## MnSi2 (space group I4/mmm)
DFT (LDA) results
unit-cell volume (6 atoms): 67.83 Å³
volume per atom: 11.31 Å³

## Hf-Cr compound Hf₈Cr (space group I4/mmm, tetragonal)
r²SCAN+rVV10 results
conventional cell volume: 374.3 Å³
number of formula units Z: 2